Calculated properties

crystal; system; method; remark; result
amorphous Al56Si44 oxynitride with 5% N; -; r2SCAN+rVV10; a learned potential made the glass; "isochoric specific heat capacity from harmonic phonons at 100 K 0.240 J/g·K; isochoric specific heat capacity from harmonic phonons at 150 K 0.404 J/g·K; isochoric specific heat capacity from harmonic phonons at 200 K 0.546 J/g·K; isochoric specific heat capacity from harmonic phonons at 250 K 0.664 J/g·K; isochoric specific heat capacity from harmonic phonons at room temperature 0.761 J/g·K; isochoric specific heat capacity from harmonic phonons at 400 K 0.902 J/g·K"
L12 AuCu3; 2p core orbital of copper, reference: copper, in space group 225; r2SCAN; -; "binding energy with respect to EF 932.61 eV; chemical shift of the core level -0.09 eV; initial-state contribution to the core-level shift -0.22 eV; screening contribution to the core-level shift 0.13 eV"